La2MgO12Sr2Ti3 in No. 1, conduction electrons / HSE06+SOC / thermoelectric power at 900 K and a carrier density of 1e+18 cm⁻³: -652 uV/K / thermoelectric power at 900 K and a carrier density of 1e+19 cm⁻³: -454 uV/K / thermoelectric power at 900 K and a carrier density of 1e+20 cm⁻³: -256 uV/K / thermoelectric power at 900 K and a carrier density of 1e+21 cm⁻³: -74 uV/K
Ag2GeMgTe4 in No. 121, p-type carriers / HSE06+SOC / thermoelectric power at 900 K and a carrier density of 1e+18 cm⁻³: 176 uV/K / thermoelectric power at 900 K and a carrier density of 1e+19 cm⁻³: 407 uV/K / thermoelectric power at 900 K and a carrier density of 1e+20 cm⁻³: 237 uV/K / thermoelectric power at 900 K and a carrier density of 1e+21 cm⁻³: 106 uV/K
Br4Li2Mg in No. 65, conduction electrons / r2SCAN+SOC / thermoelectric power at 900 K and a carrier density of 1e+18 cm⁻³: -497 uV/K / thermoelectric power at 900 K and a carrier density of 1e+19 cm⁻³: -301 uV/K / thermoelectric power at 900 K and a carrier density of 1e+20 cm⁻³: -130 uV/K
Al2S4Sr in No. 66, p-type carriers / r2SCAN+SOC / thermoelectric power at 900 K and a carrier density of 1e+18 cm⁻³: 767 uV/K / thermoelectric power at 900 K and a carrier density of 1e+19 cm⁻³: 568 uV/K / thermoelectric power at 900 K and a carrier density of 1e+20 cm⁻³: 370 uV/K / thermoelectric power at 900 K and a carrier density of 1e+21 cm⁻³: 176 uV/K
orthorhombic F3Y in No. 62, conduction electrons / HSE06+SOC / thermoelectric power at 900 K and a carrier density of 1e+18 cm⁻³: -829 uV/K / thermoelectric power at 900 K and a carrier density of 1e+19 cm⁻³: -630 uV/K / thermoelectric power at 900 K and a carrier density of 1e+20 cm⁻³: -432 uV/K / thermoelectric power at 900 K and a carrier density of 1e+21 cm⁻³: -234 uV/K
Ag2BaSeSiTe3 in No. 1, p-type carriers / HSE06+SOC / thermoelectric power at 900 K and a carrier density of 1e+18 cm⁻³: 242 uV/K / thermoelectric power at 900 K and a carrier density of 1e+19 cm⁻³: 291 uV/K / thermoelectric power at 900 K and a carrier density of 1e+20 cm⁻³: 126 uV/K
Ag2CdSiTe2Se2 in C2, holes / r2SCAN+SOC (remark: The undoped crystal's own electrons and holes change the coefficient by 10 μV/K or more up to 10¹⁹ per cm³ at 900 K, and the second set's often at heavier doping and lower temperature too. Those values hang on the gap, and on giving electrons and holes the same relaxation time. r2SCAN usually makes a gap too narrow. HSE06 gives these bands a gap of 1.18 eV) / thermoelectric power at 900 K and a carrier density of 1e+18 cm⁻³: 213 uV/K / thermoelectric power at 900 K and a carrier density of 1e+19 cm⁻³: 516 uV/K / thermoelectric power at 900 K and a carrier density of 1e+20 cm⁻³: 330 uV/K / thermoelectric power at 900 K and a carrier density of 1e+21 cm⁻³: 147 uV/K
CdCl2-type Br2Cd, conduction electrons / HSE06+SOC / thermoelectric power at 900 K and a carrier density of 1e+18 cm⁻³: -475 uV/K / thermoelectric power at 900 K and a carrier density of 1e+19 cm⁻³: -281 uV/K / thermoelectric power at 900 K and a carrier density of 1e+20 cm⁻³: -116 uV/K